Computed values

According to PET-OMAD-S (machine-learned potential), cubic Cl1 H3 Rb4 [Pm-3m] has a unit cell volume of 241.1 Å³ and a number of formula units Z of 1.